r2SCAN predicts that Ti₂GeC in No. 160 has a cell volume (hexagonal axes, 12 atoms) of 160.0 Å³.
r2SCAN predicts that pyrochlore Pb2Ta2O7 in Fd-3m has a unit cell volume (Z = 8) of 1232 Å³.
PET-OMAD-S (machine-learned potential) predicts that InGaO₃ in No. 148 has a volume of the conventional unit cell (hexagonal axes) of 335.8 Å³, a number of formula units Z of 6 and a volume per atom of 11.19 Å³.
PBE gives TbCoB₄ in No. 55 a volume of the conventional unit cell of 229.0 Å³ and a number of formula units Z of 4.
r2SCAN gives LaLuS3 in Cmcm a cell volume V (20 atoms) of 472.8 Å³ and a volume per atom of 23.64 Å³.
r2SCAN+rVV10 gives Ga3Se4 in P-43m a unit-cell volume (Z = 1) of 176.9 Å³.
SCAN gives Ge₁₅Si in No. 156 a conventional cell volume of 360.7 Å³ and a number of formula units Z of 1.
PET-OMat-S (machine-learned potential) gives InAl2As3 in Imm2 a unit cell volume (12 atoms) of 304.1 Å³.
r2SCAN+rVV10 predicts that K₂B₄C₅N₃ in No. 38 has a unit-cell volume (Z = 2) of 437.6 Å³ and a volume per atom of 15.63 Å³.
rev-vdW-DF2 gives Nb₂Pt₃S₆Se₄ in No. 156 a cell volume V (Z = 1) of 301.0 Å³ and a volume per atom of 20.07 Å³.
MACE-MPA-0+D3(BJ) (machine-learned potential) gives P in No. 166 a unit cell volume (hexagonal axes, 24 atoms) of 593.1 Å³.
PBEsol gives Cd₆Te₃S₂Se in No. 8 a unit cell volume of 713.0 Å³ and a number of atoms in the cell of 24.
r2SCAN predicts that ZrTi2C3 in P-3m1 has a unit cell volume of 66.93 Å³ and a number of atoms in the cell of 6.
MACE-MPA-0 (machine-learned potential) gives InGaNSb in No. 25 (remark: doubtful: it relaxed to a cell whose proportions differ from the given one's by over 8%) a volume of the unit cell (4 atoms) of 86.01 Å³.
MACE-MPA-0 (machine-learned potential) gives Ti₂MoWSi₈ in No. 21 a volume of the conventional unit cell of 329.0 Å³, a number of formula units Z of 2 and a volume per atom of 13.71 Å³.
r2SCAN predicts that Ba₃In₂O₅Te in No. 123 has a conventional cell volume (11 atoms) of 217.7 Å³.